Computed values

- Sr2Ca3Sb4 (P21/c), at 300 K: r2SCAN+rVV10 κL ∥ a (within one 100 nm grain) 0.68 W/(m·K), lattice thermal conductivity along the b axis within a single 100 nm grain 0.71 W/(m·K), phonon thermal conductivity in the c direction inside one 100 nm grain 0.67 W/(m·K)
- rhombohedral LiGdS2 (R-3m, no. 166): r2SCAN meta-GGA shear modulus μ 29 GPa, Young's modulus of elasticity 72 GPa